tetragonal Zn₅Ir₂Ni (I4/mmm) | r²SCAN | Ni 3d partial density of states at the Fermi level per eV per Ni atom 0.36 | Ir 5d partial density of states at the Fermi level per eV per Ir atom 0.41 | Zn 3d partial density of states at the Fermi level per eV per Zn atom 0.012
LuScO2I2 (C2/m) | r2SCAN+rVV10 shifted to the HSE06 gap | lowest photon energy with direct absorption coefficient α_dir ≥ 1 μm⁻¹ 4.16 eV | calculated excess of the optical onset over the energy gap 0.69 eV | lowest photon energy with direct absorption coefficient α_dir ≥ 10 μm⁻¹ 4.76 eV | direct absorption coefficient at 589 nm 0.00 per μm | ideal PCE at 0.5 μm absorber thickness (direct transitions only) 0.1 %
Sr₀.₆₅Ca₀.₃₅MoO₄ (I4₁/a), chemically disordered alloy | HSE06 | calculated band gap including spin-orbit coupling 5.10 eV | calculated band-gap bowing 0.08 eV
SrAg2MnV2O8 (C2/c) | r2SCAN+U (remark: the magnetic order is undecided) | net magnetization 0.36 Bohr magnetons per atom
3R-MoSeS (R3m), S on Se's site, in the growth that favours it most | r2SCAN+rVV10 with HSE06 band edges | midgap formation energy -0.05 eV
trigonal Nb₂LiNaO₄ (P-3m1) | r²SCAN | minimum lithium–oxygen bond distance d_min 2.12 Å | minimum niobium–oxygen bond distance d_min 2.14 Å | minimum sodium–oxygen bond distance d_min 2.31 Å
rhombohedral InHf₂N (R3m) | r²SCAN | V_zz(In) -22.1 ×10²¹ V/m² | quadrupole asymmetry parameter for indium 0.00 | magnitude of e²qQ/h at the In site 413 MHz | maximum indium nuclear quadrupole resonance (NQR) frequency 68.9 MHz | V_zz(N) -0.33 ×10²¹ V/m² | quadrupole asymmetry parameter for nitrogen 0.00
monoclinic W₃SeO₁₂ (C2) | r²SCAN | E_form -1.71 eV per atom
CsCl-type ZnZr | r²SCAN | reflectivity for light of wavelength 450 nm 51 % | reflectivity for light of wavelength 550 nm 58 % | reflectivity for light of wavelength 633 nm 57 % | reflectivity for light of wavelength 650 nm 55 %
Ag2AlGeS4 (I-4) | r²SCAN | n(Ag 4d) per atom summed over filled states 9.8 | DOS-weighted average of E − E_VBM over occupied Ag 4d states -4.08 eV | n(Al 3p) per atom summed over filled states 1.6 | n(Ge 4s) per atom summed over filled states 1.6 | DOS-weighted average of E − E_VBM over occupied Ge 4s states -8.46 eV | n(Ge 4p) per atom summed over filled states 1.9
tetragonal GaCo₂Nb₂Sb (I-42d) | r2SCAN shifted to the HSE06 gap | refractive index at 589 nm (E ⊥ c) 6.47 | n_c(589 nm) 6.39
monoclinic Pt₄GeSi₃ (Pm) | r²SCAN | calculated band gap including spin-orbit coupling 0.00 eV